| Formula | Space group | Case | Functional | Electron work function [eV] |
|---|---|---|---|---|
| Ni₃Ga | Pm-3m | (1 1 0) face, top layer NiGa, then 2 Ni | r²SCAN | 4.4 |
| PrRhGe₃ | I4mm | (1 0 1) face, top layer a half layer of Pr, then Ge | r²SCAN | 3.3 |
| MgNiAl₄ | Cmcm | (0 2 1) face, no spin | r²SCAN | 4.0 |
| VZn₃ | P4/mmm | (0 0 1) face, top layer 2 Zn, then VZn | r²SCAN | 3.8 |
| L10 VPt | - | (1 0 0) face, top layer V, then Pt | r²SCAN | 3.7 |
| Ta₄NiGa | P4/mcc | (1 0 0) face, no spin | r²SCAN | 4.3 |
| CuSn₂ | Pnma | (1 0 0) face, 10.7 Å film | PBEsol | 4.4 |
| BaZn₂Si₂ | I4/mmm | (1 0 0) face, 4.4 Å film | HSE06 | 2.9 |
| Pt₂Te | P6₃/mmc | (0001) face, 13.0 Å film | r2SCAN+SOC | 4.9 |
| CaPd₅ | P6/mmm | (10-11) face, top layer a half layer of Pd, then CaPd₂ | r²SCAN | 4.3 |
| LuTaP₂ | P6₃/mmc | (10-13) face | r²SCAN | 3.6 |
| Ba₂Pt₅Au | P2/m | (0 0 1) face | r²SCAN | 1.7 |
| HfZr4Ag | P4/mmm | (110) surface, 6.6 Å film | r2SCAN+rVV10 | 3.9 |
| VPd₆In | P4/mmm | (1 0 1) face, top layer a half layer of PdIn, then Pd | r²SCAN | 4.4 |
| CaNi₄Sn₆ | I-42m | (0 0 1) face, 4.7 Å film | PBEsol | 4.3 |
| Zr2AuAg | I4/mmm | (100) surface, 4.2 Å film | r²SCAN | 3.6 |